DFT results

1. ScRhAuZn (F4̄3m): DFT-r2SCAN unscreened plasma energy of the conduction electrons 6.47 eV, energy of the lowest plasmon mode 12.28 eV, quasi-static Q_LSPR (−ε1/ε2) at 633 nm 0.44, fraction of incident sunlight absorbed by an opaque specimen 36 %, visible transmittance T_vis at a film thickness of 10 nm 43 %, ⟨ε2^inter⟩ (800–2500 nm) 19
2. Hf3Ru4Ga (R-3m): DFT-r2SCAN unscreened plasma energy of the conduction electrons 3.99 eV, minimum unscreened ħω_p over polarizations 3.91 eV, energy of the lowest plasmon mode 15.39 eV, fraction of incident sunlight absorbed by an opaque specimen 50 %, visible transmittance T_vis at a film thickness of 10 nm 24 %, width of the photon-energy range with hyperbolic dispersion 0.00 eV
3. Ni₂Sn₂Sb (P2₁/m): DFT-r2SCAN unscreened plasma energy of the conduction electrons 4.56 eV, minimum unscreened ħω_p over polarizations 3.78 eV, energy of the lowest plasmon mode 15.81 eV, quasi-static Q_LSPR (−ε1/ε2) at 633 nm 0.34, fraction of incident sunlight absorbed by an opaque specimen 35 %, visible transmittance T_vis at a film thickness of 10 nm 19 %
4. HfOsP (P6̄2m): DFT-r2SCAN unscreened plasma energy of the conduction electrons 3.24 eV, minimum unscreened ħω_p over polarizations 2.28 eV, energy of the lowest plasmon mode 22.86 eV, fraction of incident sunlight absorbed by an opaque specimen 49 %, visible transmittance T_vis at a film thickness of 10 nm 24 %, width of the photon-energy range with hyperbolic dispersion 0.00 eV
5. ordered Sc₁.₅Al₀.₅N (P6₃/mmc): DFT-r2SCAN unscreened plasma energy of the conduction electrons 3.95 eV, minimum unscreened ħω_p over polarizations 1.36 eV, energy of the lowest plasmon mode 13.42 eV, quasi-static Q_LSPR (−ε1/ε2) at 633 nm 0.04, fraction of incident sunlight absorbed by an opaque specimen 50 %, visible transmittance T_vis at a film thickness of 10 nm 42 %
6. HfTaB₄ (Immm): DFT-r2SCAN unscreened plasma energy of the conduction electrons 7.22 eV, minimum unscreened ħω_p over polarizations 6.83 eV, energy of the lowest plasmon mode 22.82 eV, quasi-static Q_LSPR (−ε1/ε2) at 633 nm 0.52, fraction of incident sunlight absorbed by an opaque specimen 33 %, visible transmittance T_vis at a film thickness of 10 nm 31 %
7. Sc₂FeRh (P4/mmm): DFT-r2SCAN unscreened plasma energy of the conduction electrons 4.47 eV, minimum unscreened ħω_p over polarizations 4.32 eV, energy of the lowest plasmon mode 12.55 eV, fraction of incident sunlight absorbed by an opaque specimen 42 %, visible transmittance T_vis at a film thickness of 10 nm 29 %, width of the photon-energy range with hyperbolic dispersion 0.00 eV
8. cubic antiperovskite Mn₃AgN: DFT-r2SCAN unscreened plasma energy of the conduction electrons 2.72 eV, energy of the lowest plasmon mode 12.15 eV, fraction of incident sunlight absorbed by an opaque specimen 55 %, visible transmittance T_vis at a film thickness of 10 nm 28 %, ⟨ε2^inter⟩ (800–2500 nm) 15
9. Ba2PdP2 (C2/m): r2SCAN+rVV10 unscreened plasma energy of the conduction electrons 2.00 eV, minimum unscreened ħω_p over polarizations 0.95 eV, energy of the lowest plasmon mode 11.41 eV, fraction of incident sunlight absorbed by an opaque specimen 63 %, visible transmittance T_vis at a film thickness of 10 nm 50 %, width of the photon-energy range with hyperbolic dispersion 0.38 eV
10. Pt₆ZnAl (P4/mmm): DFT-r2SCAN unscreened plasma energy of the conduction electrons 5.87 eV, minimum unscreened ħω_p over polarizations 5.72 eV, fraction of incident sunlight absorbed by an opaque specimen 37 %, visible transmittance T_vis at a film thickness of 10 nm 12 %, width of the photon-energy range with hyperbolic dispersion 0.00 eV, ⟨ε2^inter⟩ (800–2500 nm) 26
11. TaRu3 (Pnma): DFT-r2SCAN unscreened plasma energy of the conduction electrons 3.96 eV, minimum unscreened ħω_p over polarizations 3.12 eV, energy of the lowest plasmon mode 10.98 eV, quasi-static Q_LSPR (−ε1/ε2) at 633 nm 0.03, fraction of incident sunlight absorbed by an opaque specimen 31 %, visible transmittance T_vis at a film thickness of 10 nm 10 %
12. V₃Ru₂Rh (P4/mmm): DFT-r2SCAN unscreened plasma energy of the conduction electrons 4.99 eV, minimum unscreened ħω_p over polarizations 4.49 eV, energy of the lowest plasmon mode 10.77 eV, fraction of incident sunlight absorbed by an opaque specimen 36 %, visible transmittance T_vis at a film thickness of 10 nm 16 %, width of the photon-energy range with hyperbolic dispersion 0.00 eV
13. ZrIr₂Zn (Fm3̄m): DFT-r2SCAN unscreened plasma energy of the conduction electrons 2.12 eV, energy of the lowest plasmon mode 14.75 eV, quasi-static Q_LSPR (−ε1/ε2) at 633 nm 0.38, fraction of incident sunlight absorbed by an opaque specimen 43 %, visible transmittance T_vis at a film thickness of 10 nm 33 %, ⟨ε2^inter⟩ (800–2500 nm) 45
14. Ni₂InO₄ (Fd3̄m): r2SCAN+U unscreened plasma energy of the conduction electrons 1.78 eV, energy of the lowest plasmon mode 1.22 eV, width of the transparent region above the plasmon frequency 0.15 eV, ⟨ε2^inter⟩ (800–2500 nm) 5.6
15. SrPd₄Ga₂ (P4₂/mnm): DFT-r2SCAN unscreened plasma energy of the conduction electrons 4.55 eV, minimum unscreened ħω_p over polarizations 4.06 eV, quasi-static Q_LSPR (−ε1/ε2) at 633 nm 0.37, fraction of incident sunlight absorbed by an opaque specimen 37 %, visible transmittance T_vis at a film thickness of 10 nm 27 %, width of the photon-energy range with hyperbolic dispersion 0.00 eV
16. Cu₅Ga (P6̄2m): DFT-r2SCAN unscreened plasma energy of the conduction electrons 8.00 eV, minimum unscreened ħω_p over polarizations 7.48 eV, energy of the lowest plasmon mode 13.07 eV, quasi-static Q_LSPR (−ε1/ε2) at 633 nm 2.2, fraction of incident sunlight absorbed by an opaque specimen 22 %, visible transmittance T_vis at a film thickness of 10 nm 37 %
17. ScPd₅B (P4/mmm): DFT-r2SCAN unscreened plasma energy of the conduction electrons 4.00 eV, minimum unscreened ħω_p over polarizations 3.71 eV, energy of the lowest plasmon mode 9.39 eV, fraction of incident sunlight absorbed by an opaque specimen 47 %, visible transmittance T_vis at a film thickness of 10 nm 19 %, width of the photon-energy range with hyperbolic dispersion 0.00 eV
18. PtAuBi₆ (R3̄): r2SCAN+rVV10 unscreened plasma energy of the conduction electrons 4.98 eV, minimum unscreened ħω_p over polarizations 4.93 eV, energy of the lowest plasmon mode 14.93 eV, quasi-static Q_LSPR (−ε1/ε2) at 633 nm 0.83, fraction of incident sunlight absorbed by an opaque specimen 25 %, visible transmittance T_vis at a film thickness of 10 nm 18 %
19. Sc2Pd9Ag (P4/mmm): DFT-r2SCAN unscreened plasma energy of the conduction electrons 4.01 eV, minimum unscreened ħω_p over polarizations 3.46 eV, energy of the lowest plasmon mode 8.64 eV, fraction of incident sunlight absorbed by an opaque specimen 41 %, visible transmittance T_vis at a film thickness of 10 nm 16 %, width of the photon-energy range with hyperbolic dispersion 0.00 eV
20. Y₂AgAl (P4/mmm): DFT-r2SCAN unscreened plasma energy of the conduction electrons 4.23 eV, minimum unscreened ħω_p over polarizations 4.12 eV, energy of the lowest plasmon mode 12.20 eV, quasi-static Q_LSPR (−ε1/ε2) at 633 nm 0.04, fraction of incident sunlight absorbed by an opaque specimen 48 %, visible transmittance T_vis at a film thickness of 10 nm 31 %
21. Pd₆AuH₃ (P1): DFT-r2SCAN unscreened plasma energy of the conduction electrons 4.98 eV, minimum unscreened ħω_p over polarizations 4.80 eV, quasi-static Q_LSPR (−ε1/ε2) at 633 nm 0.47, fraction of incident sunlight absorbed by an opaque specimen 34 %, visible transmittance T_vis at a film thickness of 10 nm 27 %, width of the photon-energy range with hyperbolic dispersion 0.00 eV
22. Ta₂RuRh (I4/mmm): DFT-r2SCAN unscreened plasma energy of the conduction electrons 6.83 eV, minimum unscreened ħω_p over polarizations 6.36 eV, energy of the lowest plasmon mode 10.16 eV, fraction of incident sunlight absorbed by an opaque specimen 39 %, visible transmittance T_vis at a film thickness of 10 nm 16 %, width of the photon-energy range with hyperbolic dispersion 0.00 eV
23. Ca₂AgAu₄Ga₃ (P4̄m2): DFT-r2SCAN unscreened plasma energy of the conduction electrons 5.60 eV, minimum unscreened ħω_p over polarizations 4.70 eV, energy of the lowest plasmon mode 10.82 eV, quasi-static Q_LSPR (−ε1/ε2) at 633 nm 1.3, fraction of incident sunlight absorbed by an opaque specimen 26 %, visible transmittance T_vis at a film thickness of 10 nm 36 %
24. Pd₂Pt₅Ga (Pbam): DFT-r2SCAN unscreened plasma energy of the conduction electrons 3.69 eV, minimum unscreened ħω_p over polarizations 3.00 eV, quasi-static Q_LSPR (−ε1/ε2) at 633 nm 0.70, fraction of incident sunlight absorbed by an opaque specimen 28 %, visible transmittance T_vis at a film thickness of 10 nm 19 %, width of the photon-energy range with hyperbolic dispersion 0.00 eV